| Formula | Symmetry | Method | Result |
|---|---|---|---|
| BiBa<sub>3</sub>O | Pm-3m | PBEsol + SOC | electron phonon coupling lambda 0.39; three lowest branches share of lambda 15 %; superconducting temperature 0.15 K; superconducting temperature anisotropic 0.18 K; superconducting temperature by McMillan's formula 0.17 K; superconducting temperature by Allen and Dynes formula 0.17 K |
| GaV<sub>4</sub>C<sub>3</sub> | P6<sub>3</sub>/mmc | r2SCAN | electron phonon coupling lambda 0.22; three lowest branches share of lambda 7 %; superconducting temperature 0.00 K; superconducting temperature anisotropic 0.00 K; Sommerfeld coefficient with phonon enhancement 8.8 mJ/(K² mol of formula units); states of both spins at Fermi level 0.38 per eV per atom |
| VYB<sub>4</sub> | Pbam | PBEsol | electron phonon coupling lambda 0.13; three lowest branches share of lambda 7 %; superconducting temperature 0.00 K; superconducting temperature anisotropic 0.00 K; Sommerfeld coefficient with phonon enhancement 2.6 mJ/(K² mol of formula units); states of both spins at Fermi level 0.16 per eV per atom |
| YbMgGa4 | P-6m2 | PBEsol + SOC | electron phonon coupling lambda 0.17; three lowest branches share of lambda 31 %; superconducting temperature 0.00 K; superconducting temperature anisotropic 0.00 K; Sommerfeld coefficient with phonon enhancement 5.6 mJ/(K² mol of formula units); states of both spins at Fermi level 0.34 per eV per atom |
| Zr<sub>5</sub>SiSb<sub>3</sub> | P6<sub>3</sub>/mcm | PBEsol + SOC | electron phonon coupling lambda 0.28; three lowest branches share of lambda 8 %; superconducting temperature 0.00 K; superconducting temperature anisotropic 0.00 K; Sommerfeld coefficient with phonon enhancement 11 mJ/(K² mol of formula units); states of both spins at Fermi level 0.42 per eV per atom |
| D022 TaPd3 | I4/mmm | PBEsol + SOC | electron phonon coupling lambda 0.17; three lowest branches share of lambda 33 %; superconducting temperature 0.00 K; superconducting temperature anisotropic 0.00 K; Sommerfeld coefficient with phonon enhancement 3.7 mJ/(K² mol of formula units); states of both spins at Fermi level 0.34 per eV per atom |
| Cd<sub>3</sub>Tb | P6<sub>3</sub>/mmc | r2SCAN | electron phonon coupling lambda 0.42; three lowest branches share of lambda 31 %; superconducting temperature without 4f moments 0.20 K; superconducting temperature anisotropic without 4f moments 0.21 K; superconducting temperature by McMillan's formula without 4f moments 0.24 K; superconducting temperature by Allen and Dynes formula without 4f moments 0.24 K |
| BaPtSn3 | I4mm | PBEsol + SOC | electron phonon coupling lambda 0.30; three lowest branches share of lambda 29 %; superconducting temperature 0.00 K; superconducting temperature anisotropic 0.00 K; Sommerfeld coefficient with phonon enhancement 4.9 mJ/(K² mol of formula units); states of both spins at Fermi level 0.32 per eV per atom |